Computed values

According to DFT (r2SCAN), Ni9Rh2Cu in P4/mmm has an energy above hull of 21 meV/atom, a cohesive energy of 4.70 eV/atom, a states at Fermi level of 0.94 per eV per atom, an unenhanced Sommerfeld coefficient of 26.5 mJ/(mol K²) and a density of 9.80 g/cm³.
At the DFT (r2SCAN) level, TiNbMn in I4mm shows an energy above hull of 68 meV/atom, a cohesive energy of 4.80 eV/atom, a states at Fermi level of 0.94 per eV per atom, an unenhanced Sommerfeld coefficient of 6.66 mJ/(mol K²) and a density of 7.28 g/cm³.